crystal & symmetry & functional & remark & average volume per atom [Å³ per atom] \\
\hline
orthorhombic Co1 Fe6 W1 & Fmmm & EAM (force field) & doubtful: it relaxed to a cell whose proportions differ from the given one's by over 8% & 11.9 \\